According to PBEsol+DMFT, Mo2AsP (space group Pmm2) (3 + 3 superlattice) has a linear specific heat coefficient γ of 4.444 mJ/(mol K²). According to PBEsol+DMFT, Nb2C (space group P-3m1) has a linear specific heat coefficient γ of 2.940 mJ/(mol K²). In the lab, NbC0.5 (alloy, orthorhombic) shows a Sommerfeld coefficient of 0.839 mJ/(mol K²). According to PBEsol+DMFT, VWHf2C4 (space group R-3m) has a linear specific heat coefficient γ of 8.024 mJ/(mol K²). At the PBEsol+DMFT level, NbIr4Al (space group F-43m) shows a linear specific heat coefficient γ of 9.528 mJ/(mol K²). At the PBEsol+DMFT level, Ba3CrN3 (space group P6_3/m) shows a linear specific heat coefficient γ of 4.004 mJ/(mol K²). According to PBEsol+DMFT, NbFeIr2 (space group P4/mmm) has a linear specific heat coefficient γ of 14.432 mJ/(mol K²). At the PBEsol+DMFT level, V3CN2 (space group Immm) shows a linear specific heat coefficient γ of 13.176 mJ/(mol K²). At the PBEsol+DMFT level, CrRh (space group Pmma) shows a linear specific heat coefficient γ of 6.784 mJ/(mol K²). According to PBEsol+DMFT, the (001) surface of Pt2Ni5 (space group C2/m) (11.3 Å film) has a linear specific heat coefficient γ of 85.82 mJ/(mol K²). According to PBEsol+DMFT, Fe2Co2Al3Si (space group P4mm) has a linear specific heat coefficient γ of 13.944 mJ/(mol K²). At the PBEsol+DMFT level, Ta3V3Si2 (space group R32) shows a linear specific heat coefficient γ of 38.672 mJ/(mol K²). At the PBEsol+DMFT level, Fe5B2Si (space group I4/mcm) shows a linear specific heat coefficient γ of 94.80 mJ/(mol K²). At the PBEsol+DMFT level, the (100) facet of LaCoBN (space group P4/nmm) (9.2 Å film) shows a linear specific heat coefficient γ of 3.248 mJ/(mol K²). At the PBEsol+DMFT level, CoNiAgIr (space group Pmm2) (-1% uniaxial strain along [010]) shows a linear specific heat coefficient γ of 59.36 mJ/(mol K²). At the PBEsol+DMFT level, TiCoSi (space group P4/nmm) (at 5 GPa) shows a linear specific heat coefficient γ of 7.722 mJ/(mol K²). According to PBEsol+DMFT, Ta2V3Ni (space group R-3m) has a linear specific heat coefficient γ of 18.438 mJ/(mol K²).